DFT results

| crystal | symmetry | functional | unit cell volume (24 atoms) [Å³] |
|---|---|---|---|
| Th2TiGeO8 | I-4m2 | r²SCAN | 351.8 |